Simulation summary

rhombohedral Sc2ZrFe9 in No. 166 was studied in r²SCAN, where its incompressibility equals 131 GPa. tetragonal IrIn2Ga in No. 141 was studied in r²SCAN, where its single-crystal elastic constant C11 equals 169 GPa, its single-crystal elastic constant C12 equals 20.1 GPa, its single-crystal elastic constant C13 equals 12.1 GPa, its single-crystal elastic constant C33 equals 218 GPa, its single-crystal elastic constant C44 equals 15.3 GPa and its single-crystal elastic constant C66 equals 5.6 GPa. Cs3KAg2As2 in Pm (on the lattice of Cs3KAg2P2) was studied in HSE, where its theoretical lowest direct bandgap equals 1.595 eV, its hole effective mass (harmonic mean over directions) equals 1.577 m_0, its shear modulus (VRH average) equals 8.22 GPa, its Young's modulus (Voigt–Reuss–Hill average) equals 21.96 GPa, its Poisson's ratio νH in the Hill approximation equals 0.336 and its longitudinal wave speed cL in a polycrystal equals 2.610 km s⁻¹. Within r²SCAN with HSE06 band edges, YSi on O-terminated diamond(111) (remark: this method failed its lab check) is found to have an Ec − EF at the interface of 2.69 eV and an EF − Ev at the interface of 2.60 eV. rhombohedral LaPdPtIn in No. 160 was studied in r²SCAN, where its g(EF) equals 0.52 per eV per atom. Within r²SCAN+rVV10, orthorhombic Sb5Se in No. 44 is found to have a g(EF) of 0.50 per eV per atom. Within HSE, triclinic C6H3ClF5N in No. 2 is found to have a theoretical energy band gap of 4.9 eV. tetragonal ordered K0.5Rb0.5HF2 in No. 97 (under 8 GPa) was studied in GGA-PBEsol (remark: without LO-TO splitting), where its highest optical phonon frequency at Γ equals 1799 1/cm. Within r²SCAN, CaSc5Ga6 in C2/m is found to have a CIE L* of 79, a color coordinate a* of -1, a b* value of -2 and a CIELAB chroma C* of 2. Within r²SCAN+rVV10, CaZnSb2 in I4/mmm is found to have an unsigned quadrupole coupling constant (QCC) of Zn of 3.77 MHz and a highest nuclear quadrupole resonance frequency of zinc of 1.13 MHz. Within r²SCAN+rVV10, monoclinic C6H15BrN2O4 in No. 4 is found to have a single-crystal elastic constant C11 of 18.2 GPa, a single-crystal elastic constant C12 of 8.8 GPa, a single-crystal elastic constant C13 of 11.1 GPa, a single-crystal elastic constant C22 of 29.4 GPa, a single-crystal elastic constant C23 of 15.8 GPa and a single-crystal elastic constant C33 of 26.3 GPa. rhombohedral In2Ga5As7 in No. 160 was studied in GGA-PBEsol, where its lowest Γ-point phonon frequency excluding acoustic modes (imaginary reported as negative) equals 29.51 1/cm, its lattice thermal conductivity at 300 K, averaged over x, y and z equals 15.10 W/m-K, its lattice thermal conductivity perpendicular to the c axis at 300 K equals 17.00 W/m-K, its κL along the c axis at 300 K equals 11.31 W/m-K and its average κL at 300 K (isotopically pure) equals 15.23 W/m-K.